Simulation summary

1. Co₂TaTiGe₂ (P4mm): SevenNet-0 (machine-learned potential) (remark: doubtful: it relaxed to a cell whose proportions differ from the given one's by over 8%) conventional cell volume (Z = 1) 86.34 Å³
2. ordered Ge₀.₅Si₀.₅O₂ (C222₁): SevenNet-l3i5 (machine-learned potential) conventional cell volume (24 atoms) 369.4 Å³
3. MnMoO4 (I41/a): r²SCAN conventional cell volume (Z = 4) 271.4 Å³
4. fcc titanium: PBE conventional cell volume 69.20 Å³, number of atoms in the cell 4, volume per atom 17.30 Å³
5. niobium(V) oxide (Nb₂O₅) (I4/mmm): PBE conventional cell volume (Z = 2) 267.6 Å³
6. Ta₂TiON₄ (Pmma): r²SCANh conventional cell volume (32 atoms) 391.7 Å³
7. TlNa₂KBr₂Cl₂ (P2/m): r²SCAN conventional cell volume 233.3 Å³, number of atoms in the cell 8
8. RbAuI3 (C2/m): PBE0 conventional cell volume 895.2 Å³, number of formula units Z 4, volume per atom 44.76 Å³
9. diiron arsenide (Fe₂As) (P4/nmm): PBEsol conventional cell volume (6 atoms) 73.67 Å³, volume per atom 12.28 Å³
10. HgNa₂SiO₄ (Pc): r²SCAN conventional cell volume (16 atoms) 223.8 Å³, volume per atom 13.99 Å³
11. BiSbTe₄ (C2/m): PBEsol conventional cell volume 377.1 Å³, number of atoms in the cell 12
12. ordered Mg₂.₅Hg₀.₅Ga (I4/mcm): r²SCAN conventional cell volume (32 atoms) 655.4 Å³, volume per atom 20.48 Å³
13. half-Heusler TiPtGe (F-43m): PET-MAD-S 1.6+D3(BJ) (machine-learned potential) conventional cell volume (Z = 4) 207.5 Å³
14. MnFe3In4 (P4/mmm): LDA (remark: doubtful: it relaxed to a cell whose proportions differ from the given one's by over 8%) conventional cell volume (8 atoms) 117.2 Å³
15. Al₂Gd (Fd-3m): r²SCAN conventional cell volume 489.8 Å³, number of formula units Z 8, volume per atom 20.41 Å³
16. CoZrSc₂ (Pnma): r²SCAN conventional cell volume 322.7 Å³, number of atoms in the cell 16
17. GaAgCa₂ (P4/mmm): PBEsol conventional cell volume 95.23 Å³, number of formula units Z 1
18. SrBa₃ (Cmcm): r²SCAN conventional cell volume 1002 Å³, number of formula units Z 4
19. GeC₃Cl (R32): r²SCAN conventional cell volume (hexagonal axes) 549.6 Å³, number of atoms in the cell 30, volume per atom 18.32 Å³
20. Nb₂TaCN₂ (C2): PET-MAD-S 1.6 (machine-learned potential) conventional cell volume (12 atoms) 133.0 Å³, volume per atom 11.08 Å³
21. PtIrScZn (F-43m): r²SCAN conventional cell volume (16 atoms) 244.6 Å³
22. Hg₂La (P6/mmm): LDA conventional cell volume 73.14 Å³, number of atoms in the cell 3
23. BiSr₆Na₂SbO₁₂ (R-3): SevenNet-l3i5 (machine-learned potential) conventional cell volume (hexagonal axes) 1020 Å³, number of formula units Z 3, volume per atom 15.46 Å³
24. Zn₆PdCa (P4/mmm): LDA conventional cell volume 135.9 Å³, number of formula units Z 1
25. Ni₃Nb₂Mg (P4/mmm): PBEsol conventional cell volume (6 atoms) 82.25 Å³
26. BeGeN₂ (Pmc2₁): r²SCAN conventional cell volume (Z = 2) 73.44 Å³
27. K2CdSiSe4 (I-42m): SCAN conventional cell volume (Z = 2) 432.4 Å³
28. TiGeO4 (Cmmm): SevenNet-0 (machine-learned potential) conventional cell volume 123.0 Å³, number of formula units Z 2
29. WGeAs (C2/m): r²SCAN conventional cell volume (12 atoms) 202.4 Å³
30. Pb₂SiGe₂ (Cm): BEEF-vdW conventional cell volume 614.8 Å³, number of atoms in the cell 20, volume per atom 30.74 Å³
31. TaCrSrBaO₆ (F-43m): HSE12 (remark: not the ground state) conventional cell volume 502.6 Å³, number of atoms in the cell 40
32. PbSr₂S₃ (P-3m1): PET-MAD-S 1.6 (machine-learned potential) conventional cell volume (6 atoms) 164.5 Å³